Task: estimate the r²SCAN+U result for Li4MnPtO6 [C2].
Answer: magnetic ordering (Curie) temperature 5.3 K, mean-field transition temperature T_MF 8.1 K, Curie–Weiss θ 8.1 K, magnon energy bandwidth 2.5 meV, magnon stiffness 3.3 meV Å² and micromagnetic exchange constant 0.04 pJ/m

Task: estimate the r²SCAN+rVV10 result for Gd2I5 [P2_1/m].
Answer: magnetic ordering (Curie) temperature 58 K, mean-field transition temperature T_MF 324 K, Curie–Weiss θ 316 K and magnon energy bandwidth 41 meV

Task: estimate the DFT-r2SCAN result for tetragonal NbRu.
Answer: magnetic ordering (Curie) temperature 106 K, mean-field transition temperature T_MF 131 K, Curie–Weiss θ 131 K and magnon energy bandwidth 237 meV

Task: estimate the DFT-r2SCAN result for CaLaFeMoO6 [Pc].
Answer: magnetic ordering (Curie) temperature 404 K, mean-field transition temperature T_MF 566 K, Curie–Weiss θ -303 K, magnon energy bandwidth 208 meV, magnon stiffness 489 meV Å² and micromagnetic exchange constant 4.8 pJ/m